DFT results

LC-ωPBE+SOC predicts that InAlAsBi (P222_1) has a unit-cell volume of 225.7 Å³ and a number of atoms in the cell of 8.
AM05 gives zinc-blende germanium carbide a unit-cell volume of 95.06 Å³, a number of atoms in the cell of 8 and a volume per atom of 11.88 Å³.
PET-OMat-S (machine-learned potential) predicts that RuCo2NiRh2Al6 (Pmm2) has a unit-cell volume of 152.4 Å³ and a number of formula units Z of 1.
r2SCAN gives W4IrRh3 (Fmm2) a unit-cell volume of 472.2 Å³ and a number of atoms in the cell of 32.